Computed values

Compound, Space group, Theory, Result
Hf4CuGe4, C2/m, DFT (r2SCAN), interband contribution to ε_2 at 3 eV 14; interband contribution to ε_2 at 5 eV 13
Dy5S7, C2/m, DFT (r2SCAN), interband contribution to ε_2 at 0.5 eV 1.3; interband contribution to ε_2 at 0.75 eV 3.7; interband contribution to ε_2 at 1 eV 4.4; interband contribution to ε_2 at 1.25 eV 3.4; interband contribution to ε_2 at 1.5 eV 2.7; interband contribution to ε_2 at 2 eV 1.2
LaAu2Ga2Sn, P-3m1, DFT (r2SCAN), interband contribution to ε_2 at 3 eV 11; interband contribution to ε_2 at 5 eV 6.5
La2Mg4NiAu, Amm2, DFT (r2SCAN), interband contribution to ε_2 at 3 eV 8.9; interband contribution to ε_2 at 5 eV 4.4
Ba2MgPt3Ga4, P-4m2, DFT (r2SCAN), interband contribution to ε_2 at 3 eV 7.5; interband contribution to ε_2 at 5 eV 5.6
CuZn4, Cm, DFT (r2SCAN), interband contribution to ε_2 at 0.5 eV 42; interband contribution to ε_2 at 0.75 eV 46; interband contribution to ε_2 at 1 eV 41; interband contribution to ε_2 at 1.25 eV 23; interband contribution to ε_2 at 1.5 eV 24; interband contribution to ε_2 at 2 eV 18
Sr2RhGa7, P-4m2, DFT (r2SCAN), interband contribution to ε_2 at 0.5 eV 64; interband contribution to ε_2 at 0.75 eV 38; interband contribution to ε_2 at 1 eV 22; interband contribution to ε_2 at 1.25 eV 16; interband contribution to ε_2 at 1.5 eV 16; interband contribution to ε_2 at 2 eV 26
TiFe2Ni9, P4/mmm, DFT (r2SCAN), interband contribution to ε_2 at 3 eV 18; interband contribution to ε_2 at 5 eV 6.0
TlCd3O4, Pmn2_1, DFT (r2SCAN), interband contribution to ε_2 at 0.5 eV 0.11; interband contribution to ε_2 at 0.75 eV 0.02; interband contribution to ε_2 at 1 eV 0.12; interband contribution to ε_2 at 1.25 eV 2.1; interband contribution to ε_2 at 1.5 eV 2.1; interband contribution to ε_2 at 2 eV 2.3
Ca3NbPd12, P4/mmm, DFT (r2SCAN), interband contribution to ε_2 at 3 eV 16; interband contribution to ε_2 at 5 eV 6.9
Zr5TaN6, C2/m, DFT (r2SCAN), interband contribution to ε_2 at 3 eV 1.1; interband contribution to ε_2 at 5 eV 3.6
Sc2MgCu2, P4/mbm, DFT (r2SCAN), interband contribution to ε_2 at 0.5 eV 62; interband contribution to ε_2 at 0.75 eV 47; interband contribution to ε_2 at 1 eV 38; interband contribution to ε_2 at 1.25 eV 26; interband contribution to ε_2 at 1.5 eV 14; interband contribution to ε_2 at 2 eV 15
Mg4Pd5Au4, I4/m, DFT (r2SCAN), interband contribution to ε_2 at 3 eV 9.0; interband contribution to ε_2 at 5 eV 4.8
La6SiP2S3, C2/m, r2SCAN+rVV10, interband contribution to ε_2 at 0.5 eV 2.8; interband contribution to ε_2 at 0.75 eV 2.0; interband contribution to ε_2 at 1 eV 2.6; interband contribution to ε_2 at 1.25 eV 4.9; interband contribution to ε_2 at 1.5 eV 5.2; interband contribution to ε_2 at 2 eV 3.9
Sr3ZnIn2, Cmmm, DFT (r2SCAN), interband contribution to ε_2 at 3 eV 5.2; interband contribution to ε_2 at 5 eV 4.2
ScInSn2, P4/mmm, DFT (r2SCAN), interband contribution to ε_2 at 3 eV 15; interband contribution to ε_2 at 5 eV 6.0